{"compound": "As1 Ga1 Po1 Zn1", "space_group": "P3m1, trigonal", "method": "HSE06 with spin-orbit coupling", "band gap by HSE06 with spin-orbit coupling [eV]": 0.00}
{"compound": "tetragonal AgGaTe₂(110)/tetragonal AgInSe₂(110)", "method": "HSE06 hybrid DFT", "remark": "not checked against measurements", "valence offset (film less substrate) [eV]": 0.61, "conduction offset (film less substrate) [eV]": 0.78}
{"compound": "B6 Co21 Ga2", "space_group": "Fm-3m, cubic", "method": "r2SCAN meta-GGA", "mean Bader charge (Co) [e]": 0.09, "mean Bader charge (Ga) [e]": 0.50, "mean Bader charge (B) [e]": -0.47}
{"compound": "ReCrB2", "space_group": "Amm2", "method": "DFT (PBEsol)", "lowest optical phonon at the zone centre (negative if imaginary) [cm⁻¹]": 194.9}